{"formula": "tetragonal Ag7TlSe", "sg": "P4/nmm, no. 129", "xc": "r2SCAN+rVV10", "unit cell volume (36 atoms) [Å³]": 702.0}
{"formula": "K4ZnP2", "sg": "R-3m", "xc": "PBE", "unit cell volume (hexagonal axes) [Å³]": 733.7, "number of formula units Z": 3}
{"formula": "cubic CrFeCoSn", "sg": "F-43m, no. 216", "xc": "r²SCAN", "remark": "doubtful: the cells may be in different spin or electronic states, so their differences needn't come from the stated change", "unit cell volume (Z = 4) [Å³]": 231.3}
{"formula": "tetragonal ScTe4", "sg": "P4/mcc, no. 124", "xc": "PBEsol", "unit cell volume (Z = 2) [Å³]": 301.8}
{"formula": "AlGa3N4", "sg": "Cc", "xc": "PET-OMAD-S (machine-learned potential)", "unit cell volume [Å³]": 356.9, "number of formula units Z": 4}
{"formula": "Hg2O", "sg": "P21/c", "xc": "r2SCAN+rVV10", "unit cell volume (Z = 4) [Å³]": 227.5}
{"formula": "Zn3MnO4", "sg": "Pmmm", "xc": "r²SCAN", "unit cell volume (8 atoms) [Å³]": 80.01, "volume per atom [Å³]": 10.00}
{"formula": "beta-aluminum titanate", "sg": "Cmcm, no. 63", "xc": "rigid-ion Morse (force field)", "remark": "doubtful: it relaxed to a cell whose proportions differ from the given one's by over 8%", "unit cell volume (Z = 4) [Å³]": 327.2}